In2Se2Te2Zn [#1] by r2SCAN and r2SCAN+rVV10 (remark: signs depend on the cell's orientation) → bare electronic contribution to r63 -4.28 pm/V, bare electronic contribution to r52 -4.27 pm/V, bare electronic contribution to r41 -4.13 pm/V, bare electronic contribution to r43 -0.68 pm/V, bare electronic contribution to r32 -0.69 pm/V, bare electronic contribution to r42 0.24 pm/V
CaAl2As2O7 [R32] by DFT (r2SCAN) (remark: signs depend on the cell's orientation) → bare electronic contribution to r11 -0.70 pm/V, bare electronic contribution to r41 0.00 pm/V
AsGeInS [#156] by r2SCAN and r2SCAN+rVV10 (remark: signs depend on the cell's orientation) → bare electronic contribution to r33 -4.50 pm/V, bare electronic contribution to r51 -2.46 pm/V, bare electronic contribution to r13 -1.95 pm/V, bare electronic contribution to r22 -1.92 pm/V
BaCaMgSb2 [#36] by r2SCAN and r2SCAN+rVV10 (remark: signs depend on the cell's orientation) → bare electronic contribution to r33 1.61 pm/V, bare electronic contribution to r51 0.61 pm/V, bare electronic contribution to r13 0.59 pm/V, bare electronic contribution to r42 0.18 pm/V, bare electronic contribution to r23 0.18 pm/V
BaNaP [#189] by r2SCAN and r2SCAN+rVV10 (remark: signs depend on the cell's orientation) → bare electronic contribution to r11 -2.91 pm/V
Be3Cd4O12Si3Te [#218] by DFT (r2SCAN) (remark: signs depend on the cell's orientation) → bare electronic contribution to r41 0.22 pm/V
silver(I) cyanide [#160] by r2SCAN and r2SCAN+rVV10 (remark: signs depend on the cell's orientation) → bare electronic contribution to r22 0.24 pm/V, bare electronic contribution to r51 -0.23 pm/V, bare electronic contribution to r33 -0.18 pm/V, bare electronic contribution to r13 -0.34 pm/V